Co6S8Sr (space group R-3) was studied in r²SCAN, where its E_above_hull equals 141 meV per atom, its E_coh equals 4.23 eV per atom, its DOS(EF) equals 0.52 per eV per atom, its bare linear specific-heat coefficient γb equals 18.3 mJ/(mol K²) and its crystal density equals 4.76 g cm⁻³.
Within r2SCAN+rVV10, C6HN2OS4 (space group Fdd2) is found to have an E_above_hull of 340 meV per atom, an E_coh of 5.10 eV per atom, a DOS(EF) of 0.29 per eV per atom, a bare linear specific-heat coefficient γb of 9.7 mJ/(mol K²) and a crystal density of 2.16 g cm⁻³.
Al2Ga (space group Pnma) was studied in r²SCAN, where its E_above_hull equals 66 meV per atom, its E_coh equals 3.27 eV per atom, its DOS(EF) equals 0.40 per eV per atom, its bare linear specific-heat coefficient γb equals 2.82 mJ/(mol K²) and its crystal density equals 4.21 g cm⁻³.
Ag3MgSc2 (space group P4/mmm) was studied in r²SCAN, where its E_above_hull equals 16 meV per atom, its E_coh equals 3.31 eV per atom, its DOS(EF) equals 0.69 per eV per atom, its bare linear specific-heat coefficient γb equals 9.72 mJ/(mol K²) and its crystal density equals 6.26 g cm⁻³.
Within r²SCAN, AgIn4S8Sn (space group R3m) is found to have an E_above_hull of 36 meV per atom, an E_coh of 3.45 eV per atom, a DOS(EF) of 0.19 per eV per atom, a bare linear specific-heat coefficient γb of 6.3 mJ/(mol K²), a crystal density of 4.78 g cm⁻³ and a formation energy E_f calculated with spin–orbit coupling (SOC) of -0.637 eV per atom.
AuIn3Mg3Pd2 (space group P-62m) was studied in r²SCAN, where its E_above_hull equals 26 meV per atom, its E_coh equals 3.16 eV per atom, its DOS(EF) equals 0.23 per eV per atom, its bare linear specific-heat coefficient γb equals 4.86 mJ/(mol K²), its crystal density equals 8.18 g cm⁻³ and its formation energy E_f calculated with spin–orbit coupling (SOC) equals -0.503 eV per atom.
Within r²SCAN, CNbScSn (space group P-6m2) is found to have an E_above_hull of 28 meV per atom, an E_coh of 6.00 eV per atom, a DOS(EF) of 0.47 per eV per atom, a bare linear specific-heat coefficient γb of 4.40 mJ/(mol K²), a crystal density of 6.71 g cm⁻³ and a formation energy E_f calculated with spin–orbit coupling (SOC) of -0.669 eV per atom.
FeIr2 (space group P-3m1) was studied in r²SCAN, where its E_above_hull equals 95 meV per atom, its E_coh equals 6.35 eV per atom, its DOS(EF) equals 1.10 per eV per atom, its bare linear specific-heat coefficient γb equals 7.80 mJ/(mol K²), its crystal density equals 17.87 g cm⁻³ and its formation energy E_f calculated with spin–orbit coupling (SOC) equals -0.056 eV per atom.